Calculated properties

## ordered Ba₀.₂Ca₀.₈O (#166)
r2SCAN results
shear modulus G: 67 GPa
Young's modulus: 166 GPa

## UB2O6 (C2/c)
r²SCAN+rVV10 results
shear modulus G: 36.4 GPa
Young's modulus: 89.2 GPa
Poisson's ratio: 0.23
mass per unit volume: 5.27 g/cc
bulk modulus: 31.2 GPa
A^U: 16
experimental value: density 5.1 g/cm³ (calculated from X-ray cell, X-ray diffraction)

## Al₂Fe₃Mg (#164)
r2SCAN results
shear modulus G: 58 GPa
Young's modulus: 146 GPa

## La2Mg17 (P63/mmc)
r2SCAN results
shear modulus G: 30.5 GPa
Young's modulus: 73.1 GPa
Poisson's ratio: 0.20
mass per unit volume: 2.44 g/cc
bulk modulus: 40.1 GPa
A^U: 0.04

## MnRhRuZn (#216)
r2SCAN results
shear modulus G: 99.7 GPa
Young's modulus: 256 GPa
Poisson's ratio: 0.29
mass per unit volume: 10.2 g/cc
bulk modulus: 199 GPa
A^U: 0.89

## VO(S2O7)(SO4) (P-1)
r²SCAN+rVV10 results
shear modulus G: 17.6 GPa
Young's modulus: 41.8 GPa
Poisson's ratio: 0.19
mass per unit volume: 2.80 g/cc
bulk modulus: 15.5 GPa
A^U: 5.1

## Ba₂Fe₆O₁₁ (#58)
r²SCAN+U results
shear modulus G: 39.4 GPa
Young's modulus: 104 GPa
Poisson's ratio: 0.32
mass per unit volume: 4.88 g/cc
bulk modulus: 97.7 GPa
A^U: 0.48

## Mg2Ir2In (Immm)
r2SCAN results
shear modulus G: 44.5 GPa
Young's modulus: 118 GPa
Poisson's ratio: 0.33
mass per unit volume: 10.1 g/cc
bulk modulus: 105 GPa
A^U: 1.2

## EuRh3C (Pm-3m)
r2SCAN results
shear modulus G: 67.2 GPa
Young's modulus: 181 GPa
Poisson's ratio: 0.34
mass per unit volume: 10.7 g/cc
bulk modulus: 192 GPa
A^U: 0.06

## Au₂In₃Sn (#160)
r2SCAN results
shear modulus G: 19.6 GPa
Young's modulus: 53.7 GPa
Poisson's ratio: 0.37
mass per unit volume: 9.83 g/cc
bulk modulus: 69.4 GPa
A^U: 0.06

## IrYZn (#63)
r2SCAN results
shear modulus G: 48.8 GPa
Young's modulus: 130 GPa
Poisson's ratio: 0.33
mass per unit volume: 10.2 g/cc
bulk modulus: 125 GPa
A^U: 0.21

## COsRe₄ (#164)
r2SCAN results
shear modulus G: 246 GPa
Young's modulus: 614 GPa

## Cr₃Ir₇ (#38)
r2SCAN results
shear modulus G: 176 GPa
Young's modulus: 437 GPa

## V2P2O7 (C2/m)
r²SCAN+U results
shear modulus G: 67.4 GPa
Young's modulus: 173 GPa
Poisson's ratio: 0.29
mass per unit volume: 3.71 g/cc
bulk modulus: 133 GPa
A^U: 1.5

## In₂MoO₆ (#136)
r2SCAN results
shear modulus G: 74.3 GPa
Young's modulus: 197 GPa
Poisson's ratio: 0.33
mass per unit volume: 6.33 g/cc
bulk modulus: 187 GPa
A^U: 1.9

## Ba3CrSb2O9 (P-3m1)
r²SCAN+U results
shear modulus G: 96.3 GPa
Young's modulus: 238 GPa
Poisson's ratio: 0.24
mass per unit volume: 6.83 g/cc
bulk modulus: 151 GPa
A^U: 0.01

## BaGePt₂Sb (#11)
r2SCAN results
shear modulus G: 23.1 GPa
Young's modulus: 64.0 GPa
Poisson's ratio: 0.38
mass per unit volume: 10.6 g/cc
bulk modulus: 90.3 GPa

## Bi₄Nb₂O₁₁ (#2)
r2SCAN results
shear modulus G: 41.8 GPa
Young's modulus: 106 GPa
Poisson's ratio: 0.27
mass per unit volume: 8.02 g/cc
bulk modulus: 71.5 GPa
A^U: 1.0

## Ba₄O₁₀Zr₃ (#139)
r²SCAN+rVV10 results
shear modulus G: 78 GPa
Young's modulus: 199 GPa

## GeNbO₆Sc (#102)
r2SCAN results
shear modulus G: 109 GPa
Young's modulus: 280 GPa
Poisson's ratio: 0.29
mass per unit volume: 5.15 g/cc
bulk modulus: 213 GPa
A^U: 1.2

## Bi₃SbTe₆ (#166)
r²SCAN+rVV10 results
shear modulus G: 19 GPa
Young's modulus: 47 GPa

## antifluorite rubidium telluride (#225)
r²SCAN+rVV10 results
shear modulus G: 5 GPa
Young's modulus: 14 GPa

## BiGaGe10O24 (Cmm2)
r2SCAN results
shear modulus G: 131 GPa
Young's modulus: 331 GPa

## Cr₄CuGaSe₈ (#216)
r2SCAN results
shear modulus G: 38.2 GPa
Young's modulus: 98.6 GPa
Poisson's ratio: 0.29
mass per unit volume: 5.59 g/cc
bulk modulus: 78.8 GPa
A^U: 0.18

## Ag₄P₈Si (#88)
r2SCAN results
shear modulus G: 40.1 GPa
Young's modulus: 103 GPa
Poisson's ratio: 0.29
mass per unit volume: 4.77 g/cc
bulk modulus: 79.9 GPa
A^U: 0.44

## Mg3As2 (R-3c)
r2SCAN results
shear modulus G: 29.3 GPa
Young's modulus: 74.0 GPa
Poisson's ratio: 0.26
mass per unit volume: 3.28 g/cc
bulk modulus: 48.6 GPa
A^U: 0.41
experimental value: Mg3As2 (cubic, Ia-3): density 3.148 g/cm³ (298 K)

## As₃Ga₃Ti₁₀ (#189)
r2SCAN results
shear modulus G: 82 GPa
Young's modulus: 206 GPa

## ZrN (P63/mmc)
PBEsol results
shear modulus G: 160 GPa
Young's modulus: 399 GPa
experimental value: ZrN (Fm-3m): shear modulus 160 GPa; ZrN (fcc, Fm-3m): Young's modulus 510 GPa

## GaMg₂N₄P (#31)
r2SCAN results
shear modulus G: 90.4 GPa
Young's modulus: 231 GPa
Poisson's ratio: 0.27
mass per unit volume: 3.88 g/cc
bulk modulus: 171 GPa
A^U: 0.42

## MnP-type zirconium monotelluride
r2SCAN results
shear modulus G: 49.4 GPa
Young's modulus: 125 GPa
Poisson's ratio: 0.27
mass per unit volume: 7.33 g/cc
bulk modulus: 90.6 GPa
A^U: 0.96

## Fe₃SiZr₂ (#194)
r2SCAN results
shear modulus G: 99.8 GPa
Young's modulus: 244 GPa
Poisson's ratio: 0.22
mass per unit volume: 7.15 g/cc
bulk modulus: 145 GPa
A^U: 0.22

## K₂Na₂P₄O₁₂·2H₂O (#2)
r2SCAN results
shear modulus G: 14.4 GPa
Young's modulus: 36.8 GPa
Poisson's ratio: 0.28
mass per unit volume: 2.37 g/cc
bulk modulus: 27.2 GPa
A^U: 0.28